Computed values

## Sn<sub>4</sub>GeCSi<sub>10</sub> in Cm
PBEsol results
unit cell volume: 696.8 Å³
number of atoms in the cell: 32

## W<sub>2</sub>SSe<sub>3</sub> in P-3m1
GFN1-xTB (tight binding) results
unit cell volume: 220.0 Å³
number of formula units Z: 2

## TiVC in R3m
PBEsol results
unit cell volume (hexagonal axes, 9 atoms): 105.4 Å³

## K2Li2TeSe in P4mm
r2SCAN+rVV10 results
unit cell volume: 160.0 Å³
number of formula units Z: 1

## Pt<sub>2</sub>Ca<sub>2</sub>Ba in Cmc2<sub>1</sub>
r2SCAN results
unit cell volume (20 atoms): 563.4 Å³

## K<sub>2</sub>O in P-62m
r2SCAN results
unit cell volume: 175.3 Å³
number of formula units Z: 3
volume per atom: 19.48 Å³

## SnGaZn<sub>4</sub>Sr<sub>2</sub>Ge<sub>2</sub> in Amm2
r2SCAN+SOC results
unit cell volume (20 atoms): 423.2 Å³

## h-InTbO<sub>3</sub>
r2SCAN results
unit cell volume: 423.3 Å³
number of atoms in the cell: 30
volume per atom: 14.11 Å³

## MgBa in P4/mmm
PET-OMat-S (machine-learned potential) results
unit cell volume (Z = 1): 83.82 Å³

## Ag<sub>3</sub>Ca<sub>4</sub>Ge in R-3m
r2SCAN results
unit cell volume (hexagonal axes): 590.9 Å³
number of formula units Z: 3

## Al<sub>2</sub>InN<sub>3</sub> in P3m1
PBEsol+D3(BJ) results
unit cell volume: 71.85 Å³
number of formula units Z: 1
volume per atom: 11.97 Å³

## CsKZn2Sb2 in C2/m
PET-MAD-S 1.6 (machine-learned potential) results
unit cell volume (12 atoms): 402.0 Å³
volume per atom: 33.50 Å³

## V<sub>6</sub>Na<sub>3</sub>N<sub>11</sub> in P4bm
PBEsol results
unit cell volume: 552.2 Å³
number of atoms in the cell: 40

## AgLiAu<sub>6</sub> in Cmmm
HSE03+SOC results
unit cell volume (Z = 2): 271.2 Å³

## Al<sub>2</sub>YLaO<sub>6</sub> in R32
revPBE results
unit cell volume (hexagonal axes): 331.4 Å³
number of formula units Z: 3

## Ta<sub>16</sub>MgSr<sub>7</sub>O<sub>48</sub> in Cm
r2SCANh results
unit cell volume (Z = 2): 1876 Å³

## Ni<sub>4</sub>SiGe in Pmn2<sub>1</sub>
PBEsol results
unit cell volume: 132.5 Å³
number of formula units Z: 2

## AlIn<sub>3</sub>N<sub>3</sub>Sb in Cm
HSE06 results
unit cell volume: 280.6 Å³
number of formula units Z: 2
volume per atom: 17.54 Å³

## wüstite (FeO)
PBEsol results
unit cell volume: 74.24 Å³
number of atoms in the cell: 8

## SnCdS2 in P-6m2
LDA results
unit cell volume: 227.1 Å³
number of atoms in the cell: 8

## Na<sub>2</sub>S<sub>4</sub>O<sub>6</sub>·2H<sub>2</sub>O in C2
r2SCAN results
unit cell volume: 479.5 Å³
number of formula units Z: 2

## Zn<sub>4</sub>Ag<sub>3</sub>Pd in P4/mmm
HISS results
unit cell volume: 123.6 Å³
number of atoms in the cell: 8

## Sc3HfCu2 in P4/mmm
r2SCAN results
unit cell volume (6 atoms): 114.1 Å³

## OsBaO<sub>3</sub> in Pm-3m
r2SCAN results
unit cell volume (Z = 1): 65.40 Å³